First-principles data

monoclinic Ca2 O17 P6 [P2₁] / r2SCAN+rVV10 / net moment: 0.00 μB per formula unit
C15 GdFe₂ [Fd-3m] / revPBE+D3 / magnetic moment: 4.00 μB per formula unit
hexagonal Ba3 Ca3 N2 Sb2 [P6₃/mmc] / r2SCAN+rVV10 / magnetic moment: 0.00 μB per formula unit
trigonal Pt1 S3 Te1 V1 [P3m1] / r2SCAN-L (remark: another spin order may be lower) / net magnetic moment: 1.25 μB per formula unit
Tl3GaF6 [Fm-3m] / r2SCAN+rVV10 / net moment per formula unit: 0.00 μB
Fe2Se3 [Cc] / r2SCAN meta-GGA / magnetic moment per formula unit: 0.00 μB
hexagonal La-Ag-Pb compound LaAgPb [P6₃mc] / r2SCAN meta-GGA / net moment per formula unit: 0.00 μB
orthorhombic Mn₂TiRuO₆ (manganese titanium ruthenium oxide) [Ibca] / r2SCAN+U / total magnetic moment per formula unit: 8.0 μB